{"formula": "amorphous ZrO2-HfO2-SiO2 (19 mol% HfO2 and 8 mol% SiO2, balance ZrO2)", "xc": "r2SCAN+rVV10", "remark": "a learned potential made the glass", "Born effective charge averaged over Hf atoms [e]": 5.00, "Born effective charge averaged over O atoms [e]": -2.51, "Born effective charge averaged over Si atoms [e]": 3.68, "Born effective charge averaged over Zr atoms [e]": 5.16}